First-principles data

Formula	Symmetry	Theory	Result
ordered Cd$_{0.5}$Hg$_{0.5}$S	R-3m	SCAN+rVV10	unit cell volume (hexagonal axes) 245.4 Å³; number of atoms in the cell 12; volume per atom 20.45 Å³
LaCuNb$_{2}$O$_{7}$Br	P4/mmm	r2SCAN	unit cell volume 177.5 Å³; number of formula units Z 1
FeBe$_{3}$	P6$_{3}$/mmc	PBE	unit cell volume 67.28 Å³; number of atoms in the cell 8; volume per atom 8.410 Å³
ZrTi$_{6}$Sn$_{2}$Si$_{2}$	R3m	PBEsol	unit cell volume (hexagonal axes) 566.0 Å³; number of atoms in the cell 33; volume per atom 17.15 Å³